Q: What does r2SCAN give for BaSrNbMoO6 (P4/nmm)?
A: The unit-cell volume (Z = 2) is 267.8 Å³ and the volume per atom is 13.39 Å³.